DFT results

Formula & Symmetry & Theory & Remark & Result \\
\hline
monoclinic SnThLi2Se4 & P2/m & rVV10 & - & unit cell volume (Z = 1) 204.3 Å³ \\
orthorhombic AuAgPdCr & Pmmm & SevenNet-l3i5 (machine-learned potential) & - & unit cell volume (4 atoms) 67.41 Å³; volume per atom 16.85 Å³ \\
12R-PbI2 & R-3m & r2SCAN+rVV10 & - & unit cell volume (hexagonal axes) 763.6 Å³; number of formula units Z 6 \\
tetragonal FeCr4 & I4/m & PBEsol & - & unit cell volume (Z = 2) 110.1 Å³ \\
rhombohedral Ga2Al4NiY & R-3m & HSE06 & - & unit cell volume (hexagonal axes) 448.7 Å³; number of formula units Z 3 \\
tetragonal Zr2SnSrO6 & P4/mmm & PBEsol & - & unit cell volume 141.1 Å³; number of formula units Z 1 \\
monoclinic ZnSrP & C2/m & HSE06 & - & unit cell volume (Z = 4) 286.2 Å³ \\
rhombohedral Fe7CoSr7BaO24 & R3m & r2SCAN+U & - & unit cell volume (hexagonal axes, 120 atoms) 1381 Å³; volume per atom 11.51 Å³ \\
tetragonal Cu2BaAs2 & I4/mmm & SevenNet-l3i5 (machine-learned potential) & - & unit cell volume (Z = 2) 209.6 Å³; volume per atom 20.96 Å³ \\
CsRhSe2 & P-3m1 & SevenNet-0 (machine-learned potential) & - & unit cell volume (Z = 1) 108.6 Å³ \\
rhombohedral Se & R-3m & PBEsol+D3 & - & unit cell volume (hexagonal axes, 6 atoms) 142.7 Å³; volume per atom 23.79 Å³ \\
rock-salt BaO & Fm-3m & MACE-MPA-0 (machine-learned potential) & - & unit cell volume 174.8 Å³; number of formula units Z 4 \\
monoclinic Al2In4NP5 & Pm & HSE06 & - & unit cell volume 263.7 Å³; number of formula units Z 1 \\
tetragonal Mn2Sb & P4/nmm & PET-OMat-S (machine-learned potential) & not the ground state & unit cell volume (6 atoms) 101.1 Å³ \\
tetragonal BeLiP & P4/nmm & r2SCAN+rVV10 & - & unit cell volume (Z = 2) 80.10 Å³ \\
hexagonal Pt2KP & P6_3/mmc & r2SCAN & - & unit cell volume (Z = 2) 180.4 Å³; volume per atom 22.55 Å³ \\